Simulation summary

crystal & symmetry & method & energy above the hull (EAH) [meV/atom] & D(E$_{F}$) [per eV per atom] & Sommerfeld constant without mass enhancement [mJ/(mol K²)] & calculated density [g cm⁻³] & SOC-corrected formation energy [eV/atom] \\
\hline
OsCu$_{2}$TlCl$_{8}$ & P-1 & r²SCAN+U+rVV10 & 40 & 0.18 & 5.0 & 4.61 & -0.735 \\